Task: estimate the PBE+D3(BJ) result for GaAlSb2 (R3m).
Answer: cell volume V (hexagonal axes, 12 atoms) 349.8 Å³

Task: estimate the PET-MAD-S 1.6 (machine-learned potential) result for Cd₄SSe₃ (Pmmm, orthorhombic).
Answer: cell volume 177.9 Å³ and number of atoms in the cell 8

Q: What does SevenNet-0 (machine-learned potential) give for ErIrSi3 (I4mm)?
A: The volume of the unit cell (10 atoms) is 170.4 Å³.

Task: estimate the r²SCAN+rVV10 result for MoO(AsF6)F3 (P21/c).
Answer: volume of the conventional unit cell (Z = 4) 640.8 Å³

Task: estimate the r2SCAN result for Co₂PdAuGe₂ (Amm2, orthorhombic).
Answer: cell volume (Z = 2) 171.6 Å³

Q: What does r2SCAN give for Nb₂Fe₃Al (P6₃/mmc, hexagonal)?
A: The volume of the conventional unit cell (Z = 2) is 166.7 Å³.

Task: estimate the PBEsol result for Al₂PSb (R3m, rhombohedral).
Answer: conventional cell volume (hexagonal axes, 12 atoms) 295.5 Å³ and volume per atom 24.63 Å³

Task: estimate the SevenNet-l3i5 (machine-learned potential) result for In₅P₂Sb₃ (Immm, orthorhombic).
Answer: unit cell volume 516.5 Å³ and number of formula units Z 2

Task: estimate the TM result for Sr₂PbS₄ (P2₁/m, monoclinic).
Answer: volume of the conventional unit cell 377.9 Å³ and number of formula units Z 2

Task: estimate the r2SCAN result for Cu₂MnSnSe₃S (Cm, monoclinic).
Answer: volume of the unit cell 364.6 Å³ and number of atoms in the cell 16

Q: What does PBEsol give for PdNiSn (P6̄2m, hexagonal)?
A: The conventional cell volume (9 atoms) is 137.6 Å³.

Q: What does SevenNet-l3i5 (machine-learned potential) give for Hf2Ti2Ni4Si3Ge (Cm)?
A: The unit cell volume (24 atoms) is 368.2 Å³.

Q: What does PBEsol give for NaCdP (P63mc)?
A: The volume of the conventional unit cell (6 atoms) is 150.4 Å³ and the volume per atom is 25.06 Å³.

Q: What does LDA give for InBP2 (P-4m2)?
A: The volume of the unit cell (4 atoms) is 68.49 Å³.

Q: What does r²SCAN+rVV10 give for Ca5As3H (P63/mcm)?
A: The cell volume is 405.4 Å³ and the number of formula units Z is 2.

Q: What does PBEsol give for CsGeBrI₂ (Cm, monoclinic)?
A: The cell volume (Z = 2) is 392.3 Å³.